Y₂Pd₄GeSi₃ (P4̄m2, #115)
functional: r²SCAN
ΔH_f: -0.89 eV per atom